r²SCAN+rVV10 with HSE06 band edges gives a Tm_Th center in SrThBr6 [Pmma] (remark: further charges may be stable) a non-4f unpaired-electron count for net charge 0 of 1 and a non-4f unpaired-electron count for net charge -1 of 0.00.

HSE06 + spin-orbit coupling predicts that n-type carriers in AgCuIn2S4 [I-42m] has a thermopower at room temperature for a doping level of 1e+18 cm⁻³ of -253 μV K⁻¹, a thermopower at room temperature for a doping level of 1e+19 cm⁻³ of -94 μV K⁻¹ and a thermopower at room temperature for a doping level of 1e+20 cm⁻³ of -27 μV K⁻¹.

SevenNet-0+D3(BJ) (machine-learned potential) gives B5P3Sb2 [R3m] (+3% equibiaxial strain in (0001), other strain components zero) a lowest zone-center optical phonon frequency (negative if imaginary) of 63.85 cm-1.

TASK gives a (11-20) slab of KLaS2 (potassium lanthanum sulfide) [R-3m] (10.6 Å thick layer) a surface ionization potential (IP) of 4.35 eV.

MACE-MPA-0 (machine-learned potential) predicts that rock-salt mercury sulfide has a bulk modulus B_0 of 69 GPa. In the lab, HgS (α (cinnabar), P3121) shows a bulk modulus of 19.4 GPa (298 K).

DFT-HSE06 predicts that LiYS2 [R-3m] has a high-frequency relative permittivity of 5.14, a refraction index of 2.27, a n_max − n_min of 0.170, an optical reflectivity at photon energies below E_g of 0.150 and an electronic polarizability volume of 11.3 Å³ per formula unit.

r²SCAN+rVV10 predicts that melt-quenched amorphous Si0.533N0.467:H (25 at.% H, 2.355 g/cm3) (remark: a learned potential made the glass) has an average BEC of H of -0.46 e, an average BEC of N of -2.57 e and an average BEC of Si of 2.52 e.

r²SCAN+rVV10 gives R-3 Pd20Te7(10-11) on P4/mbm Nb3B2(100) a work of interfacial separation of 3.96 J/m², a minimum distance across the interface d_min of 2.21 Å and a contact potential difference Φ(film) − Φ(substrate) of 0.798 eV.

DFT-HSE06 predicts that RbK2InCl4 [P2/m] has a computed VBM–CBM gap of 4.27 eV.

HSE06+D3 gives C6H6AlIO2 [P-1] a computed VBM–CBM gap of 4.07 eV.

DFT-r2SCAN predicts that LaYGa4 [I-4m2] has a first-neighbor distance r(Ga–Ga) of 2.41 Å, a nearest-neighbour bond length d(Y–Ga) of 3.24 Å and a nearest-neighbour bond length d(La–Ga) of 3.26 Å.

DFT-r2SCAN predicts that Mg4Zr3 [I4/mmm] has a spontaneous magnetization of 0.044 T and a spin polarization at the Fermi level of -8 %.

r²SCAN+rVV10 shifted to the HSE06 gap gives K2Zr7Cl18 [P-1] a refractive index n for 589 nm light polarised at 33° to the c axis of 2.07, a n(589 nm) at 13° from the a axis of 2.15 and a 589 nm refractive index along an indicatrix axis inclined at 26° to b of 2.24.

r²SCAN+D3 predicts that marcasite-type ruthenium diphosphide [Pnnm] has an E_form of -0.72 eV per atom.

r²SCAN+rVV10 with HSE06 band edges gives the rhombohedral RbNdSe2(10-11)/cubic Si(111) heterojunction, lattice match 3 (remark: 4f levels left out) an E_v(film) - E_v(substrate) of -1.63 eV and an E_c(film) - E_c(substrate) of -0.235 eV.

DFT-r2SCAN gives AgCuCdSiSe4 [I-4] a one-dimensional √⟨u²⟩ for Ag at 0 K of 5.5 pm, a one-dimensional √⟨u²⟩ for Ag at room temperature of 17.5 pm, a one-dimensional √⟨u²⟩ for Cd at 0 K of 4.8 pm and a one-dimensional √⟨u²⟩ for Cd at room temperature of 14.2 pm.

DFT-r2SCAN gives Y3NbPd12 [P4/mmm] an E_form of -0.78 eV per atom.

PBE0-1/3 gives AgBC4PN3 [R3m] a computed VBM–CBM gap of 6.47 eV.

DFT-r2SCAN predicts that the 121Sb Mössbauer spectrum of Ti6ZnSb [Pm-3] has a δ_IS (Sb, rel. to InSb) of 2.77 mm/s, a signed quadrupole coupling constant (QCC) of Sb of 0.26 mm/s, an EFG tensor eigenvalue V_zz for Sb of -0.59 ×10²¹ V/m² and a η of the EFG at Sb of 0.11.

r²SCAN+U predicts that CoMnCrO4 [P4_122] has an average phonon frequency of the Co atoms of 334 cm-1, an average phonon frequency of the Mn atoms of 216 cm-1, an average phonon frequency of the Cr atoms of 319 cm-1 and an average phonon frequency of the O atoms of 490 cm-1.

mBJ gives Sr2HfPtO6 [Fm-3m] a threshold energy for strong absorption (10 per micrometer) of 4.593 eV, a reflectivity at 589 nm of 13.62 %, a refractive index at 589 nm of 2.170, an imaginary refractive index (589 nm) of 0.000, a refractive index at 193 nm of 2.575 and an imaginary refractive index (193 nm) of 1.119.

r²SCAN shifted to the HSE06 gap gives Fr2Na2IrO4 [C2/m] a refractive index n for 589 nm light polarised at 33° to the c axis of 2.06, a 589 nm refractive index along an indicatrix axis inclined at 35° to b of 2.15 and a n(589 nm) at 10° from the a axis of 2.22.

DFT-r2SCAN gives Mg3Pt3In [R-3m] a mean atomic volume of 18.1 A^3/atom.

MACE-MPA-0 (machine-learned potential) gives BaMgZnGa2 [I-4m2] (+1% strain applied along the [110] axis) a lowest zone-center optical phonon frequency (negative if imaginary) of 67.36 cm-1.